Computed values

Within r²SCAN+rVV10, rock-salt silver monochloride is found to have a total spin moment of 0.00 μB/formula unit.
Within r2SCAN, Fr2NaYbF6 (Fm-3m) is found to have a net magnetisation of 1.0 μB per formula unit.
Within r2SCAN, trigonal magnesium orthogermanate (Mg2GeO4) (P-3m1, trigonal) is found to have a magnetic moment of 0.00 μB/formula unit.
orthorhombic HB3O5 (Cmc2_1, orthorhombic) was studied in PBE, where its total spin moment per formula unit equals 0.00 μB.
triclinic BaNaP3O9 (P-1, triclinic) was studied in r²SCAN+rVV10, where its magnetic moment equals 0.00 μB/formula unit.
Within PBEsol+SOC, tetragonal Ir2MnTa (I-4m2, tetragonal) (remark: not the ground state) is found to have a total spin moment of 2.51 μB/formula unit.
triclinic Fe3TiSb2P6O24 (P1, triclinic) was studied in r²SCAN+U, where its net magnetisation per formula unit equals 4.00 μB.
Within r2SCAN, monoclinic NpZnSr2O6 (C2/m, monoclinic) is found to have a total spin moment of 0.00 μB per formula unit.
monoclinic SnSc2Au2S4 (Cm, monoclinic) was studied in r²SCAN+rVV10, where its net magnetic moment equals 0.00 μB per formula unit.
monoclinic ZnCsBr3 (C2/c, monoclinic) was studied in r²SCAN+rVV10, where its net magnetisation equals 0.00 μB per formula unit.
RbLuFeO3 (Cmcm) was studied in r²SCAN+U, where its total spin moment per formula unit equals 0.00 μB.
Within PBEsol, Fe3PtNi8 (Pmmm) (remark: another spin order may be lower) is found to have a net magnetisation per formula unit of 14.06 μB.
Within r²SCAN+rVV10, Cu2ZnGeTeS3 (Cm) is found to have a magnetic moment of 0.00 μB/formula unit.
Within LDA, Fe4Co3Pd (Im-3m) (remark: another spin order may be lower) is found to have a magnetic moment of 16.32 μB/formula unit.
hexagonal Ba2K (P6_3/mmc, hexagonal) was studied in r2SCAN, where its net moment equals 0.13 μB/formula unit.
orthorhombic MoCr6Ca4O16 (Fmm2, orthorhombic) was studied in r2SCAN, where its magnetic moment equals 0.00 μB/formula unit.
Within r²SCAN+rVV10, tetragonal Cd2CuRhSb2 (I-42d, tetragonal) is found to have a magnetic moment per formula unit of 0.00 μB.
Within PBE, monoclinic Ni3Pd2Co3 (Pm, monoclinic) (remark: another spin order may be lower) is found to have a magnetic moment of 8.18 μB/formula unit.
Within r2SCAN, orthorhombic CdNi2Tb2 (Cmmm, orthorhombic) (remark: 4f moments left out) is found to have a total magnetic moment of 0.00 μB/formula unit.
Within r²SCAN+rVV10, rhombohedral Cd2EuI6 (R-3m, rhombohedral) is found to have a total magnetic moment of 7.00 μB per formula unit.
orthorhombic CoMn3 (Cmmm, orthorhombic) was studied in LDA (remark: doubtful; another spin order may be lower), where its magnetic moment equals 2.80 μB per formula unit.
monoclinic Ni2Co6PtIr (Pm, monoclinic) was studied in HSE06 (remark: another spin order may be lower), where its magnetic moment per formula unit equals 14.41 μB.
Within LDA, rhombohedral EuOH (R-3m, rhombohedral) (remark: another spin order may be lower) is found to have a total magnetic moment per formula unit of 6.0 μB.
Within PBEsol, rhombohedral MnCoFe2 (R3m, rhombohedral) (remark: doubtful; another spin order may be lower) is found to have a magnetic moment per formula unit of 3.87 μB.
hexagonal lutetium manganite (LuMnO3) (P6_3cm, hexagonal) was studied in optB86b-vdW, where its net magnetisation equals 1.33 μB per formula unit.
tetragonal Fe2UP2 (I4/mmm, tetragonal) was studied in TM, where its total magnetic moment per formula unit equals 0.86 μB.
Within r2SCAN, hexagonal Ta4Ag3S8 (P6_3mc, hexagonal) is found to have a magnetic moment per formula unit of 0.00 μB.
cubic SnAuCa (F-43m, cubic) was studied in r2SCAN, where its total magnetic moment equals 0.00 μB per formula unit.
Within r2SCAN, tetragonal MgAg2GeS4 (I-4, tetragonal) is found to have a net magnetisation of 0.00 μB per formula unit.
Within r²SCAN+U, triclinic VCuF6 (P-1, triclinic) is found to have a magnetic moment of 0.00 μB per formula unit.
Within r2SCAN, triclinic Ag4LiF7 (P1, triclinic) is found to have a magnetic moment of 0.00 μB/formula unit.
monoclinic CrKP2S7 (C2, monoclinic) was studied in PBE, where its total spin moment equals 0.00 μB per formula unit.